With HSE, we obtain for the vacancy–Si complex (Va_Hf–Si_Hf) in tetragonal HfO4Si (space group I41/amd) (remark: Si_Hf–v_Hf(-4) may not be converged) a metastable (3-/4-) level relative to the valence band maximum of 1.86 eV and a metastable (3-/4-) level's depth below the conduction band minimum of 5.38 eV.